Simulation summary

Calculations on a-SiLaTiOxNy (Si:La:Ti = 52:43:5, O:N = 62:38) with DFT-r2SCAN (remark: a learned potential made the glass) yield a calculated energy gap including band tails of 2.885 eV.
Calculations on amorphous Si87La13 oxide with DFT-HSE06 (remark: a learned potential made the glass) yield a calculated energy gap including band tails of 6.113 eV.
Calculations on a-Al0.53Si0.42Ti0.05O1.735 with DFT-HSE06 (remark: a learned potential made the glass) yield a calculated energy gap including band tails of 4.896 eV.
Calculations on amorphous Si92Y8 oxynitride with 10% N with DFT-HSE06 (remark: a learned potential made the glass) yield a calculated energy gap including band tails of 4.739 eV.